Compound	Symmetry	Method	Electron λ_mfp (300 K, r2SCAN) [nm]
PdCoAs4	No. 10	phonons alone in r2SCAN, at 300 K	8.5